First-principles data

InSnF7 (P21/c) by r²SCAN → centre of the most intense infrared absorption band 582 1/cm, intensity of the strongest infrared line 376 km/mol, sum of IR intensities 2278 km/mol, highest longitudinal-optic (LO) polar mode frequency 668 1/cm
Cs2Al2Si3O10 (Fdd2) by r²SCAN → centre of the most intense infrared absorption band 962 1/cm, intensity of the strongest infrared line 1262 km/mol, sum of IR intensities 10407 km/mol, highest longitudinal-optic (LO) polar mode frequency 1128 1/cm
calcium erbium sulfide (Pnma) by r²SCAN → centre of the most intense infrared absorption band 197 1/cm, intensity of the strongest infrared line 969 km/mol, sum of IR intensities 3412 km/mol, highest longitudinal-optic (LO) polar mode frequency 341 1/cm
La3AgGeS7 (P63) by r²SCAN → centre of the most intense infrared absorption band 207 1/cm, intensity of the strongest infrared line 1558 km/mol, sum of IR intensities 5053 km/mol, highest longitudinal-optic (LO) polar mode frequency 430 1/cm
barium metatantalate (Pbam) by r²SCAN → centre of the most intense infrared absorption band 168 1/cm, intensity of the strongest infrared line 3818 km/mol, sum of IR intensities 13624 km/mol, highest longitudinal-optic (LO) polar mode frequency 851 1/cm
MgV2O6 (Amm2) by r²SCAN → centre of the most intense infrared absorption band 318 1/cm, intensity of the strongest infrared line 2597 km/mol, sum of IR intensities 8601 km/mol, highest longitudinal-optic (LO) polar mode frequency 1106 1/cm
Ba2AuAs (Fm-3m) by r2SCAN+rVV10 and r2SCAN → centre of the most intense infrared absorption band 108 1/cm, intensity of the strongest infrared line 1191 km/mol, sum of IR intensities 1198 km/mol, highest longitudinal-optic (LO) polar mode frequency 148 1/cm
LaAgTe2 (P21/c) by r2SCAN+rVV10 and r2SCAN → centre of the most intense infrared absorption band 122 1/cm, intensity of the strongest infrared line 182 km/mol, sum of IR intensities 755 km/mol, highest longitudinal-optic (LO) polar mode frequency 161 1/cm
silver bismuth tungstate (C2/m) by r²SCAN → centre of the most intense infrared absorption band 763 1/cm, intensity of the strongest infrared line 2885 km/mol, sum of IR intensities 13980 km/mol, highest longitudinal-optic (LO) polar mode frequency 936 1/cm
Mg4Te3S (Pmm2) by r2SCAN+rVV10 and r2SCAN → centre of the most intense infrared absorption band 284 1/cm, intensity of the strongest infrared line 434 km/mol, sum of IR intensities 2460 km/mol, highest longitudinal-optic (LO) polar mode frequency 356 1/cm
Rb2O2H2SeCl4 (Cmc21) by r²SCAN → centre of the most intense infrared absorption band 181 1/cm, intensity of the strongest infrared line 672 km/mol, sum of IR intensities 3776 km/mol, highest longitudinal-optic (LO) polar mode frequency 3803 1/cm
Ba2MgSe3 (Pnma) by r2SCAN+rVV10 and r2SCAN → centre of the most intense infrared absorption band 254 1/cm, intensity of the strongest infrared line 247 km/mol, sum of IR intensities 1320 km/mol, highest longitudinal-optic (LO) polar mode frequency 313 1/cm
Y2CoPtO6 (P21/c) by r2SCAN+U and HSE06 → centre of the most intense infrared absorption band 552 1/cm, intensity of the strongest infrared line 920 km/mol, sum of IR intensities 6796 km/mol, highest longitudinal-optic (LO) polar mode frequency 680 1/cm
rutile-type palladium(II) fluoride (P42/mnm) by r2SCAN and HSE06 → centre of the most intense infrared absorption band 402 1/cm, intensity of the strongest infrared line 398 km/mol, sum of IR intensities 702 km/mol, highest longitudinal-optic (LO) polar mode frequency 486 1/cm
NiGa2Cl8 (C2/c) by r2SCAN+U+rVV10 and HSE06 → centre of the most intense infrared absorption band 360 1/cm, intensity of the strongest infrared line 233 km/mol, sum of IR intensities 1347 km/mol, highest longitudinal-optic (LO) polar mode frequency 436 1/cm
CdI2-type titanium dichloride by r2SCAN+U+rVV10 and HSE06 → centre of the most intense infrared absorption band 273 1/cm, intensity of the strongest infrared line 298 km/mol, sum of IR intensities 356 km/mol, highest longitudinal-optic (LO) polar mode frequency 322 1/cm
MgMn2SnO6 (R3) by r2SCAN+U and HSE06 → centre of the most intense infrared absorption band 484 1/cm, intensity of the strongest infrared line 3470 km/mol, sum of IR intensities 7679 km/mol, highest longitudinal-optic (LO) polar mode frequency 651 1/cm
Bi12FeO20 (I222) by r2SCAN+U and HSE06 → centre of the most intense infrared absorption band 301 1/cm, intensity of the strongest infrared line 2882 km/mol, sum of IR intensities 34994 km/mol, highest longitudinal-optic (LO) polar mode frequency 650 1/cm
La3MgAlS7 (P63) by r²SCAN → centre of the most intense infrared absorption band 246 1/cm, intensity of the strongest infrared line 1210 km/mol, sum of IR intensities 6412 km/mol, highest longitudinal-optic (LO) polar mode frequency 492 1/cm
BaMnSbF (P4/nmm) by PBEsol+U → centre of the most intense infrared absorption band 193 1/cm, intensity of the strongest infrared line 336 km/mol, sum of IR intensities 1064 km/mol, highest longitudinal-optic (LO) polar mode frequency 310 1/cm